Ti$_4$NbVSi$_4$ [P4/m] by PBEsol -> B$_0$ 168 GPa
Sc3Ni4Zn2 [C2/m], on the lattice of Sc3Pd4Zn2 by PET-OMat-S (machine-learned potential) -> B$_0$ 42 GPa
rutile titanium dioxide [P4$_2$/mnm] by MS2 -> B$_0$ 230 GPa; vs experiment: bulk modulus = 206 GPa (rutile)
Y$_3$Mg$_3$PdCuAg [P$\bar{6}$] by r2SCAN -> B$_0$ 66 GPa
Mo$_4$N$_3$ [Imm2] by r2SCAN -> B$_0$ 356 GPa
Ba7Pd5 [C2/m] by r2SCAN -> B$_0$ 25 GPa
LuPtSi [Pnma] by r2SCAN -> B$_0$ 152 GPa
CuCoF7 [Imma] by r2SCAN+U -> B$_0$ 33 GPa